[DFT-PBEsol] Pd₃PtAg₄ [C222]: bulk modulus B0 = 166 GPa